crystal & symmetry & theory & result \\
\hline
KPH2 & Imm2 & HSE06 & cell volume V (8 atoms) 166.2 Å³; volume per atom 20.78 Å³ \\
YKCl2Br2 & R3m & PET-OMat-S (machine-learned potential) & unit cell volume (hexagonal axes, Z = 3) 567.2 Å³ \\
Ag2SrGe2 & I4/mmm & SevenNet-l3i5 (machine-learned potential) & unit cell volume (10 atoms) 222.4 Å³; volume per atom 22.24 Å³ \\
alpha-quartz-type GaAsO4 & - & r²SCAN & cell volume 247.5 Å³; number of formula units Z 3; volume per atom 13.75 Å³ \\
SnSi4C5 & R3m & r²SCAN+rVV10+SOC & conventional cell volume (hexagonal axes) 341.3 Å³; number of atoms in the cell 30 \\
AlAg2Sc3 & P-3m1 & PET-OMAD-S (machine-learned potential) & unit cell volume (6 atoms) 115.7 Å³ \\
AgSb2 & P-3m1 & GGA-PBEsol & cell volume 73.56 Å³; number of atoms in the cell 3 \\
PtCd2 & Cmcm & PET-OMAD-S (machine-learned potential) & volume of the conventional unit cell 210.9 Å³; number of formula units Z 4; volume per atom 17.58 Å³ \\
Na3PSe4 & Pmn21 & GGA-PBEsol & unit cell volume (16 atoms) 473.0 Å³ \\
CdGeO3 & R-3c & r²SCAN & conventional cell volume (hexagonal axes) 311.3 Å³; number of atoms in the cell 30 \\
Al2Pt4La3 & C2/m & r²SCAN & cell volume V (18 atoms) 403.6 Å³ \\
CaSb2TiO6 & R3 & PBEsol+U & conventional cell volume (hexagonal axes, Z = 3) 416.4 Å³ \\